[MACE-MPA-0 (machine-learned potential)] monoclinic RuAsTe (space group P21/c): unit cell volume = 244.1 Å³, number of atoms in the cell = 12, volume per atom = 20.35 Å³